Calculated properties

AlTa₂O₆ (#136) by r2SCAN0 -> unit cell volume 189.5 Å³, number of formula units Z 2
Y₂PdNiAl₄ (#38) by DFT-PBEsol -> unit cell volume (Z = 2) 288.6 Å³
Cu (R-3m) by PET-OMAD-S (machine-learned potential) -> unit cell volume (hexagonal axes) 102.0 Å³, number of atoms in the cell 9
L11 CuPt (R-3m) by PET-OMat-S (machine-learned potential) -> unit cell volume (hexagonal axes, Z = 3) 83.52 Å³
Ti2MoN3 (P-3m1) by PET-OMAD-S (machine-learned potential) -> unit cell volume 56.78 Å³, number of atoms in the cell 6
Ga4AlP5 (I-4) by DFT-HSE06 -> unit cell volume 408.6 Å³, number of formula units Z 2, volume per atom 20.43 Å³
TiSn₃S₂Se₄Te₂ (#156) by rev-vdW-DF2 -> unit cell volume 295.6 Å³, number of formula units Z 1
Al₂SeO₆ (#58) by DFT-HSE06 -> unit cell volume (Z = 2) 168.5 Å³
RuRh (P-6m2) by PET-OMat-S (machine-learned potential) -> unit cell volume (2 atoms) 27.80 Å³
LaAt₃ (#63) by r2SCAN+rVV10 -> unit cell volume (16 atoms) 675.4 Å³, volume per atom 42.21 Å³
Cd₄AsSe₂I (#39) by DFT-r2SCAN -> unit cell volume (Z = 4) 997.1 Å³, volume per atom 31.16 Å³
α-AgSbS₂ (#15) by r2SCAN+rVV10 -> unit cell volume (Z = 8) 743.0 Å³, volume per atom 23.22 Å³
ScHfNO₂ (#24) by MACE-MPA-0 (machine-learned potential) -> unit cell volume (Z = 4) 248.0 Å³, volume per atom 12.40 Å³
Fe₂S (#62) by r2SCAN+rVV10 -> unit cell volume 152.2 Å³, number of atoms in the cell 12
filled skutterudite LaRu₄As₁₂ by DFT-PBE -> unit cell volume 636.9 Å³, number of atoms in the cell 34
Ti₃Si₂ (#127) by DFT-r2SCAN -> unit cell volume 151.3 Å³, number of formula units Z 2
AlInN₂ (#115) by PET-OMat-S+D3(BJ) (machine-learned potential) -> unit cell volume 51.37 Å³, number of formula units Z 1, volume per atom 12.84 Å³
Nb₂WGe₆ (#21) by DFT-r2SCAN -> unit cell volume 284.1 Å³, number of formula units Z 2
HfWGaC (#164) by DFT-PBEsol -> unit cell volume 115.1 Å³, number of atoms in the cell 8, volume per atom 14.39 Å³
Ag₅Cu₃ (#107) by HSE03 -> unit cell volume (16 atoms) 250.6 Å³
ZnInAlSe₄ (#82) by PET-OMAD-S (machine-learned potential) -> unit cell volume 353.2 Å³, number of formula units Z 2
MoPt₃ (#139) by SevenNet-0 (machine-learned potential) -> unit cell volume 125.1 Å³, number of atoms in the cell 8, volume per atom 15.64 Å³
Cd₇HgSe₈ (#156) by Stillinger-Weber (force field) -> unit cell volume (16 atoms) 443.8 Å³
Zn2MgO3 (P-3m1) by SG4 -> unit cell volume (6 atoms) 57.67 Å³
Sr₂ZrSnO₆ (#124) by rigid-ion Morse (force field) -> unit cell volume (Z = 2) 275.3 Å³
Hg7S2Se3Te2 (R3m) by DFT-PBEsol -> unit cell volume (hexagonal axes, Z = 3) 1233 Å³
Li₂AcPuF₈ (#82) by r2SCAN+U -> unit cell volume 335.3 Å³, number of atoms in the cell 24
K₂V₂Mo₂SiO₁₂ (#19) by r2SCAN+rVV10 -> unit cell volume 1037 Å³, number of formula units Z 4
Hf₂PtSe₄Te₂ (#156) by r2SCAN+rVV10 -> unit cell volume 233.8 Å³, number of atoms in the cell 9
Y₅Zr₃N₈ (#166) by DFT-HSE06 -> unit cell volume (hexagonal axes) 639.3 Å³, number of atoms in the cell 48
Ti₄AuSnC₂ (#187) by DFT-HSE06 -> unit cell volume 113.4 Å³, number of formula units Z 1
RbHgScF₆ (#149) by N12 -> unit cell volume 173.5 Å³, number of formula units Z 1